Within PBE, AgGaTe2 [R3m] is found to have a conventional cell volume (hexagonal axes) of 387.4 Å³, a number of formula units Z of 3 and a volume per atom of 32.28 Å³. Within r2SCAN, CoNiBa2N2 [C2/m] is found to have a unit cell volume (Z = 2) of 252.4 Å³. GaCo3Ti2 [P-3m1] was studied in MACE-MPA-0 (machine-learned potential), where its conventional cell volume (12 atoms) equals 151.7 Å³. Within r2SCAN, K2Ba6CuTa3Nb6O30 [P2/m] is found to have a cell volume V of 733.4 Å³ and a number of atoms in the cell of 48.